DFT results

Se2 V1 in R-3m, rhombohedral by vdW-DF2 → unit cell volume (hexagonal axes) 213.7 Å³, number of formula units Z 3
Pb2 Se2 Sn1 Te1 in Immm, orthorhombic by PBE → volume of the unit cell (12 atoms) 370.2 Å³
ScNbGa4 in F222 by PET-OMAD-S (machine-learned potential) → volume of the conventional unit cell (Z = 4) 405.0 Å³
B1 Ga1 P4 Y2 in Pm, monoclinic by PET-MAD-S 1.6 (machine-learned potential) → cell volume 161.6 Å³, number of atoms in the cell 8
Cs1 Rb1 Se4 Y2 in P-6m2, hexagonal by r²SCANh → unit cell volume 251.8 Å³, number of formula units Z 1
Mg1 Pb3 S4 in Amm2, orthorhombic by LDA → volume of the conventional unit cell 367.0 Å³, number of atoms in the cell 16, volume per atom 22.94 Å³
Al1 As3 Cd3 Ga2 Se3 in Cm, monoclinic by PET-OMat-S (machine-learned potential) → cell volume V (Z = 2) 636.0 Å³, volume per atom 26.50 Å³
Fe11Si5 in Pm-3m by r²SCAN → unit cell volume 169.6 Å³, number of formula units Z 1, volume per atom 10.60 Å³
Bi1 Br2 P1 Te2 in Pm, monoclinic by LDA → unit cell volume 177.7 Å³, number of formula units Z 1
Ba3 Cd2 Mg1 O6 in C2, monoclinic by CAM-B3LYP → cell volume V (24 atoms) 450.2 Å³
La2 O4 Sr1 in Cmcm, orthorhombic by PET-OMAD-S+D3(BJ) (machine-learned potential) → conventional cell volume (Z = 4) 463.0 Å³
Sr2YNbO6 in P21/c by r²SCAN+D4 → conventional cell volume 280.0 Å³, number of atoms in the cell 20
Pd2Ni4ZnCd5 in I4/mmm by rev-vdW-DF2 → unit-cell volume (24 atoms) 363.2 Å³
Cr3 La2 Si1 in P63/mmc, hexagonal by MACE-MPA-0 (machine-learned potential) → volume of the conventional unit cell (12 atoms) 231.2 Å³, volume per atom 19.27 Å³
Ba1 Pd1 Si3 in Fmm2, orthorhombic by r²SCAN → unit cell volume 399.2 Å³, number of atoms in the cell 20
Y4Po3Te in Pm-3m by HSE06 → volume of the conventional unit cell (Z = 1) 246.0 Å³